{"formula": "ordered NiGe0.5Si0.5(1 1 0) slab", "sg": "Pmc2_1", "case": "GeSi termination above 2 Ni", "xc": "r2SCAN meta-GGA", "workfunction [eV]": 4.76}
{"formula": "Ba3CdTi2O8", "sg": "P-3m1", "xc": "r2SCAN meta-GGA", "in-plane electron effective mass m*_ab [m₀]": 0.63, "electron effective mass along c [m₀]": 0.86}